Computed values

## monoclinic N3Sc4Si3Ti2 [C2/c, #15]
DFT-r2SCAN results
field gradient Vzz (Ti): 1.27 ×10²¹ V/m²
field gradient's asymmetry (Ti): 0.29
quadrupole coupling size (Ti): 7.60 MHz
highest NQR line (Ti): 1.61 MHz

## orthorhombic-I O2Zr [Pbca, #61], point defect N(O), site 8c at 0.0 0.02 0.74
r2SCAN with HSE06 band edges results
remark: further charges may be stable
zero phonon line (electron capture at charge 0): 3.68 eV
relaxation energy (electron capture at charge 0): 1.19 eV
mean phonon energy (electron capture at charge 0): 57 meV
lower bound on the Huang Rhys factor (electron capture at charge 0): 20.9
emission peak if radiative (electron capture at charge 0): 2.49 eV

## hexagonal La2Ni3Sn [P-6m2, #187], on the lattice of La2Ni3Ge
DFT (LDA) results
calculated band gap: 0.00 eV

## triclinic AcBr8RbSn2 [P-1, #2]
r2SCAN+rVV10 results
calculated least direct gap with spin-orbit coupling: 3.36 eV

## tetragonal AlFGeSr [P4/nmm, #129]
r2SCAN + spin-orbit coupling results
remark: The undoped crystal's own electrons and holes change the coefficient by 10 μV/K or more up to 10²⁰ per cm³ at 300 K, up to 10²⁰ at 600 K and up to 10²¹ at 900 K, and the second set's often at heavier doping and lower temperature too. Those values hang on the overlap, and on giving electrons and holes the same relaxation time. r2SCAN can close a real gap. HSE06 gives these bands no gap
undoped conductivity over relaxation time (300 K): 15 ×10¹⁸ per Ω m s
undoped conductivity over relaxation time (600 K): 21 ×10¹⁸ per Ω m s
undoped conductivity over relaxation time (900 K): 27 ×10¹⁸ per Ω m s

## tetragonal Co2NiSi2 [P4/mbm, #127]
DFT-r2SCAN results
states at the Fermi level: 0.54 per eV per atom

## PdAuIn [I4mm], -2.25% uniaxial strain along [001]
WC results
density of states within about 0.2 eV of the Fermi level: 0.372 states/eV per atom
mean Fermi velocity: 10.08 10⁵ m/s

## monoclinic HKO8P2Zr [P2/c, #13], point defect V(K), site 2e at 0 0.02 0.25, in the growth that favours it most
r2SCAN with HSE06 band edges results
remark: further charges may be stable
formation energy with Fermi level in mid gap: 0.08 eV

## CuAgIn2 [Amm2]
DFT-r2SCAN results
mean Bader charge (Cu): -0.24 e
mean Bader charge (Ag): -0.45 e
mean Bader charge (In): 0.34 e

## monoclinic BS2 [P21/c, #14], point defect F(S), site 4e at 0.39 0.74 0.78
DFT-HSE06 results
transition level above valence band (0/-1): 1.81 eV
transition level below conduction band (0/-1): 1.46 eV

## trigonal Cl6InPbPu [P-31c, #163]
r2SCAN+rVV10 results
magnetisation: 0.20 T

## orthorhombic AuPd3 [Pmm2, #25]
DFT (LDA) results
density of states within about 0.2 eV of the Fermi level: 1.682 states/eV per atom
mean Fermi velocity: 2.182 10⁵ m/s

## rhombohedral OV [R-3m, #166]
DFT-PBEsol results
lowest optical phonon at the zone centre (negative if imaginary): 263.6 cm⁻¹

## Cmcm BaCu4S3(010) on P42/mmc PtS(112)
r2SCAN+rVV10 with HSE06 band edges results
valence offset (film less substrate): 0.365 eV
conduction offset (film less substrate): -0.335 eV

## Zr6InGa [Pm-3]
DFT-r2SCAN results
energy of formation: -0.30 eV per atom

## tetragonal AuCaCoP [P4/nmm, #129]
DFT-r2SCAN results
shear modulus: 37.2 GPa
Young's modulus: 97.7 GPa
Poisson ratio: 0.31
density: 7.51 g/cm³
hydrostatic bulk modulus: 83.5 GPa
universal anisotropy index: 1.9

## Ba2Au3ZnBi4 [P-4m2]
r2SCAN+rVV10 results
electrons per atom (filled shells, Bi 6s): 1.9
band centre from the Fermi level (filled shells, Bi 6s): -11.23 eV
electrons per atom (filled shells, Bi 6p): 3.9
band centre from the Fermi level (filled shells, Bi 6p): -3.07 eV

## tetragonal MgNpPd6 [P4/mmm, #123]
DFT-r2SCAN results
plasma frequency: 3.56 eV
rms Fermi velocity: 4.06 ×10⁵ m/s
resistivity times mean free path: 18.0 ×10⁻¹⁶ Ω m²
lowest plasma frequency: 3.02 eV
highest plasma frequency: 3.80 eV
resistivity times mean free path along best axis: 16.0 ×10⁻¹⁶ Ω m²

## Ta (110)–KCl (001) interface
r2SCAN+rVV10 results
remark: this method failed a lab check: a work of adhesion's change between two substrates
work of separation: 0.37 J/m²
work of adhesion (at most twice the metal's surface energy): 0.37 J/m²
contact angle: 151 degrees

## tetragonal Cu2O8Sr5 [I4/mmm, #139], point defect N(i)×, 45-atom cell, from the pure elements
r2SCAN+D4 results
defect formation energy: 2.88 eV

## rhombohedral Ag2In7La3 [R-3m, #166]
DFT-r2SCAN results
unscreened plasma energy of free electrons: 3.31 eV
least unscreened plasma energy over polarisations: 2.96 eV
lowest plasmon: 11.36 eV
plasmonic quality −ε1/ε2 at 633 nm: 0.11
sunlight absorbed by an opaque piece: 38 %
daylight through a 10 nm film: 17 %

## LaAg6Sn6 [Immm]
DFT-r2SCAN results
permittivity at 633 nm (ε1): -12
permittivity at 633 nm (ε2): 24

## BiInO3 (110) [Pna21]/PbS (100) [Fm-3m] heterojunction
r2SCAN+rVV10 with HSE06 band edges results
valence offset (film less substrate): -2.21 eV
conduction offset (film less substrate): 1.19 eV

## tetragonal C4Nb4Ta [I4/m, #87]
DFT-r2SCAN results
states at Fermi level with spin-orbit coupling: 0.34 per eV per atom
cohesive energy with spin-orbit coupling: 7.70 eV/atom

## orthorhombic Fe6GaTi [Cmmm, #65]
r2SCAN + spin-orbit coupling results
bound on the energy product: 302 kJ/m³
spin magnetisation: 1.58 T

## tetragonal NaO2Rb5Se [P4/mmm, #123]
r2SCAN+rVV10 results
electron density of states mass: 0.46 m_e
effective density of conduction states at 300 K: 7.8e+18 per cm³
distance to the next conduction band: 2.35 eV
hole mass: 3.8 m_e
hole density of states mass: 9.7 m_e
effective density of valence states at 300 K: 7.5e+20 per cm³

## tetragonal CaSi2Y2 [P4/mbm, #127]
DFT-r2SCAN results
states at the Fermi level per eV per atom of its element (Ca 3d): 0.22
states at the Fermi level per eV per atom of its element (Y 4d): 0.50
states at the Fermi level per eV per atom of its element (Si 3p): 0.15

## tetragonal CuF4Li2 [P4122, #91]
r2SCAN+U results
net moment: 0.00 μB per atom

## hexagonal AsSc3Te3 [P63/m, #176]
r2SCAN+rVV10 results
absorption of a small sphere in water (400 to 700 nm): 12 μm²/μm³
absorption of a small sphere in water (700 to 1350 nm): 3.1 μm²/μm³

## clinosafflorite (As2Co)
r2SCAN + spin-orbit coupling results
r2SCAN gap with the coupling: 0.24 eV
measured: band gap = 0.35 eV (thermal gap, approximate)

## tetragonal CuNb2Pd9 [P4/mmm, #123]
DFT-r2SCAN results
permittivity at 633 nm (ε1): -1.4
permittivity at 633 nm (ε2): 44

## SrAgZn2 [R3m]
DFT-r2SCAN results
wavelength (dip in reflectance): 390 nm
reflectance (dip in reflectance): 25 %